{"formula": "Li2ZrTeO6", "sg": "R3", "xc": "r2SCAN", "unit cell volume (hexagonal axes, Z = 3) [Å³]": 321.3}